{"formula": "ordered TaGe0.5Si1.5", "sg": "Cm, No. 8", "xc": "DFT-r2SCAN", "density of states within about 0.2 eV of the Fermi energy [states/eV per atom]": 0.259, "Drude ħω_p (rms average over x, y and z) [eV]": 5.734, "direction-averaged resistivity scaling figure of merit (ρ0λ) [10⁻¹⁶ Ω m²]": 13.27}
{"formula": "Al2ZnBa2", "sg": "Immm, No. 71", "case": "(010) surface plane, 13.7 Å slab", "xc": "DFT (LDA)", "density of states within about 0.2 eV of the Fermi energy [states/eV per atom]": 0.841}
{"formula": "SrPdIn", "sg": "P-62m", "case": "(10-10) surface, 19.6 Å film", "xc": "r2SCAN+D3(BJ)-ATM", "remark": "doubtful", "density of states within about 0.2 eV of the Fermi energy [states/eV per atom]": 0.527}
{"formula": "VW4C5", "sg": "P-6m2, No. 187", "xc": "DFT-r2SCAN", "density of states within about 0.2 eV of the Fermi energy [states/eV per atom]": 0.301}
{"formula": "ZnBaSi3", "sg": "I4mm, No. 107", "xc": "DFT (LDA)", "density of states within about 0.2 eV of the Fermi energy [states/eV per atom]": 0.312}
{"formula": "Zn3Ge", "sg": "Pm-3m, No. 221", "xc": "vdW-DF3-opt2", "density of states within about 0.2 eV of the Fermi energy [states/eV per atom]": 0.364}
{"formula": "In2ZrY2", "sg": "Immm, No. 71", "xc": "LDA (VWN)", "density of states within about 0.2 eV of the Fermi energy [states/eV per atom]": 1.134}
{"formula": "Cu4LiI5", "sg": "R-3m", "xc": "DFT-PBEsol", "density of states within about 0.2 eV of the Fermi energy [states/eV per atom]": 0.254}
{"formula": "HfNb3CN3", "sg": "Amm2", "xc": "TM", "density of states within about 0.2 eV of the Fermi energy [states/eV per atom]": 0.304}
{"formula": "AgRuLu2C", "sg": "P4/mmm, No. 123", "xc": "DFT-r2SCAN", "density of states within about 0.2 eV of the Fermi energy [states/eV per atom]": 0.455, "Drude ħω_p (rms average over x, y and z) [eV]": 4.408, "intraband plasma energy for polarisation parallel to the basal plane [eV]": 3.659, "ħω_p,c [eV]": 5.615, "direction-averaged resistivity scaling figure of merit (ρ0λ) [10⁻¹⁶ Ω m²]": 15.22, "in-plane ρλ product [10⁻¹⁶ Ω m²]": 21.62}
{"formula": "CrB-type YGe", "case": "sheared by +1.2% between the [010] and [100] axes", "xc": "MS0", "density of states within about 0.2 eV of the Fermi energy [states/eV per atom]": 0.468, "mean magnitude of the group velocity on the Fermi surface [10⁵ m/s]": 4.889, "elastic strain energy [meV per atom]": 0.517, "tangential stress [GPa]": 0.623}
{"formula": "ZrCaLi2As4", "sg": "P4mm, No. 99", "xc": "DFT (LDA)", "density of states within about 0.2 eV of the Fermi energy [states/eV per atom]": 0.342}